Simulation summary

zinc metagermanate ilmenite by rigid-ion Morse (force field) => cell volume (hexagonal axes) 291.8 Å³, number of formula units Z 6, volume per atom 9.726 Å³
tetragonal Al2ClF5 in No. 139 by SevenNet-l3i5 (machine-learned potential) => cell volume 217.5 Å³, number of formula units Z 2, volume per atom 13.59 Å³
Sn3ZnO4 in Pm-3m by PBEsol => cell volume 117.3 Å³, number of atoms in the cell 8, volume per atom 14.66 Å³
monoclinic Ga3Ge2AsSe3 in No. 4 by r2SCANh => cell volume 435.6 Å³, number of formula units Z 2
monoclinic ScAg3As2O8 in No. 12 by r2SCAN => cell volume (Z = 2) 375.5 Å³, volume per atom 13.41 Å³
monoclinic platinum palladium silicide Pt3PdSi4 in No. 6 by PBEsol => cell volume (8 atoms) 118.5 Å³
trigonal Ba3Ga2Ge4O14 in No. 150 by r2SCAN => cell volume (23 atoms) 322.0 Å³
Ga3SiCN3 in Pm by r2SCAN+rVV10 => cell volume (Z = 1) 88.00 Å³
trigonal Hf4S2Se5Te in No. 156 by rev-vdW-DF2 => cell volume 295.7 Å³, number of formula units Z 1
monoclinic sodium scandium indium sulfide NaSc2InS4 in No. 10 by r2SCAN+rVV10 => cell volume (Z = 1) 170.2 Å³, volume per atom 21.27 Å³
hexagonal close-packed cadmium by PET-OMat-S (machine-learned potential) (remark: doubtful: it relaxed to a cell whose proportions differ from the given one's by over 8%) => cell volume 45.34 Å³, number of atoms in the cell 2, volume per atom 22.67 Å³
orthorhombic Ti-Mo compound TiMo in No. 65 by r2SCAN => cell volume (4 atoms) 63.24 Å³, volume per atom 15.81 Å³
cubic Rh-Al compound Rh7Al in No. 225 by r2SCAN+rVV10 => cell volume (32 atoms) 435.5 Å³
monoclinic strontium terbium protactinium phosphide Sr2TbPaP4 in No. 10 by r2SCAN+rVV10 => cell volume 205.4 Å³, number of formula units Z 1
cubic Ir-Cu-Pt compound Ir2CuPt in No. 225 by LDA => cell volume (16 atoms) 217.0 Å³
CsCl-type TmCd in Pm-3m by r2SCANh => cell volume (Z = 1) 49.34 Å³, volume per atom 24.67 Å³